Simulation summary

LiAlO2 [P4_12_12] by r2SCAN -> unit cell volume 166.2 Å³, number of atoms in the cell 16
WC-type TaC [P-6m2] by rSCAN -> unit cell volume 22.95 Å³, number of formula units Z 1
Al2Sn2Se3S [Fmm2] by PBEsol -> conventional cell volume (32 atoms) 793.2 Å³
CrRh3Se4 [P-43m] by r2SCAN -> cell volume 174.9 Å³, number of formula units Z 1
RaPd(IO3)4 [P1] by r2SCAN -> unit cell volume (18 atoms) 312.3 Å³, volume per atom 17.35 Å³
Cu2Zn [P-3m1] by r2SCAN -> conventional cell volume (3 atoms) 36.45 Å³, volume per atom 12.15 Å³
MgGaPd2 [Fm-3m] by rSCAN -> unit cell volume 238.0 Å³, number of atoms in the cell 16
Li2BeF4 [Fd-3m] by PBE -> cell volume (56 atoms) 486.1 Å³
TiNb2 [P6_3/mmc] by MS-PBEl -> volume of the unit cell (Z = 2) 106.5 Å³, volume per atom 17.75 Å³
Nb4VCN4 [P-6m2] by rSCAN -> cell volume 106.9 Å³, number of atoms in the cell 10, volume per atom 10.69 Å³
GeSiO4 [P2] by r2SCAN -> volume of the conventional unit cell (18 atoms) 235.2 Å³
In4TeS [Amm2] by PBEsol -> cell volume 325.0 Å³, number of atoms in the cell 12, volume per atom 27.08 Å³
V2Pt3Zn [P4/mmm] by r2SCAN+rVV10 -> cell volume V 83.55 Å³, number of atoms in the cell 6
BaPdBiO6 [P312] by TM -> unit cell volume 146.6 Å³, number of formula units Z 1
CuTe [P-3m1] by r2SCAN -> cell volume V (Z = 2) 98.16 Å³, volume per atom 24.54 Å³
CdZnSe2 [I-42d] by LDA -> unit-cell volume 387.6 Å³, number of formula units Z 4